{"compound": "V3Ge/AlGaN2(0001) interface", "method": "r²SCAN", "areal energy density of the interface [J/m²]": 0.85}